tetragonal Rb2USe4 (space group I4/mmm) by r²SCAN+rVV10 -> unit cell volume (14 atoms) 491.7 Å³, volume per atom 35.12 Å³
trigonal InAl2As3 (space group P3m1) by PBEsol -> unit cell volume 147.6 Å³, number of formula units Z 1, volume per atom 24.59 Å³
orthorhombic RhPtGa3 (space group Immm) by r2SCAN -> unit cell volume 313.4 Å³, number of formula units Z 4
Sn3GeSi (space group R3m) by HSE06 -> unit cell volume (hexagonal axes) 879.2 Å³, number of formula units Z 6